DFT results

r2SCAN+rVV10 predicts that C15H11BrO3S (space group P-1) has a calculated E_g^dir of 3.19 eV.

r²SCAN predicts that SrMgGe (space group P4/nmm) (at 300 K) has a lattice thermal conductivity along the a axis of 4.9 W/(m K), a κ_ph ∥ b of 4.9 W/(m K) and a phonon thermal conductivity parallel to c of 4.0 W/(m K).

HSE06 gives antisite ruthenium on the yttrium sublattice (Ru_Y) in NaYRuH6 (space group F-43m) a trap level E_t − E_v (-/2-) of 3.58 eV and a trap depth E_c − E_t (-/2-) of 0.37 eV.

HSE06 predicts that a germanium substitutional on indium (Ge_In) in Cu2InGaO4 (space group Imm2) (on 1 of 4 sublattice sites) has a calculated gap between the highest occupied and lowest unoccupied levels of 0.000 eV.

r2SCAN+rVV10 gives Rh2S2BrCl (space group Cm) a distance to the convex hull of 27 meV/atom, a cohesive energy of 4.11 eV atom⁻¹ and a density ρ of 5.24 g/cm^3.

r2SCAN + SOC gives Rb2FeIF6 (space group I4/mmm) a MAE/V of -0.68 MJ/m³.

r²SCAN predicts that Pb2CdRuO6 (space group P21/c) has an E_form of -1.17 eV atom⁻¹.

r2SCAN+rVV10 with HSE06 band edges predicts that a vanadium substitutional on arsenic in CsCdAsSe3 (space group P21/c) has a trap level E_t − E_v (2+/+) of 0.48 eV, a trap depth E_c − E_t (2+/+) of 2.35 eV, a trap level E_t − E_v (-/2-) of 2.09 eV, a trap depth E_c − E_t (-/2-) of 0.74 eV, a trap level E_t − E_v (2-/3-) of 2.40 eV and a trap depth E_c − E_t (2-/3-) of 0.43 eV.

r²SCAN predicts that LaYIr2Ga4 (space group Amm2) has an unscreened intraband plasma energy of 3.67 eV, a lowest principal unscreened plasma frequency of 3.20 eV, a first (lowest) plasmon energy of 14.36 eV, a solar-weighted absorptance of an optically thick sample of 44 %, a T_vis of a 10 nm film of 26 % and a hyperbolic window width of 0.00 eV.

MS0 predicts that MgIn2SiN4 (space group I-42m) (+0.8% biaxial strain parallel to (001)) has a calculated band gap of 1.56 eV.

r2SCAN+rVV10 with HSE06 band edges gives Te on Ge's site in SnGeTe2 (space group R3m) (in the growth that favours it most) (remark: further charges may be stable) a formation energy ΔE_f with the Fermi level at the center of the bandgap of 0.83 eV.

r2SCAN+U gives TiF3 (space group C2/c) an on-site magnetic moment m_Ti of 0.72 μ_B.

HSE12s predicts that Sr2CaRuO6 (space group I4/m) (-2.4% biaxial strain parallel to (001)) has a cell volume per atom of 12.9 Å³/atom.

HSE06 predicts that the carbon-calcium pair (C_O–Ca_Hf) in baddeleyite-type HfO2 (remark: the host may rearrange around C_O–Ca_Hf(+4)) has a metastable trap level E_t − E_v (4+/3+) of 3.11 eV and a metastable trap depth E_c − E_t (4+/3+) of 2.58 eV.

LDA predicts that TaS2 (space group P42/mnm) has an electronic density of states near the Fermi level (within about 0.2 eV) of 0.438 states/eV per atom.

PET-OMat-S (machine-learned potential) gives LiYSe2 (space group R3m) a softest optical mode frequency at q = 0 (negative if unstable) of 96.40 cm^-1.

GGA-PBEsol predicts that WPt3Zn2 (space group P4/mmm) has a softest optical mode frequency at q = 0 (negative if unstable) of 52.23 cm^-1.

GGA-PBEsol gives Ta6PdRhPt4 (space group I4/mmm) a cell volume per atom of 15.8 Å³/atom.

r2SCAN+U predicts that YbNi2F8 (space group C2) has a m_e* of 39.00 m_e.

r²SCAN predicts that SrNiRhAl5 (space group Imm2) has a distance between the nearest nickel and aluminum atoms of 2.26 Å, a distance between the nearest rhodium and aluminum atoms of 2.35 Å and a distance between the nearest strontium and nickel atoms of 3.30 Å.

GGA-PBEsol gives Mg5CdHfO8 (space group Immm) an E_form of -2.57 eV atom⁻¹.

r2SCAN+U predicts that NiV2O6 (space group P-1) (remark: the magnetic order is undecided) has a highest magnetic moment on any atom of 1.67 μ_B, a magnetization of 0.24 T and an energy advantage of parallel spin alignment over the best alternative arrangement of -1 meV per magnetic atom.

rev-vdW-DF2 predicts that Cs2Re2S5 (space group R-3c) has a calculated band gap of 0.96 eV.

r2SCAN+rVV10 predicts that P-3m1 SrMg2Sb2(0001) on P212121 BaSiO3(001) has an ideal work of separation of 0.773 J/m2, a shortest film–substrate distance of 1.99 Å and an interface dipole of 1.84 eV.